Calculated properties

## monoclinic CuHgInTe₃ (space group Cm)
HSE06 results
cell volume V: 385.1 Å³
number of formula units Z: 2

## hexagonal LiLuZn (space group P6̄2m)
HSE06 results
volume of the unit cell (Z = 3): 186.9 Å³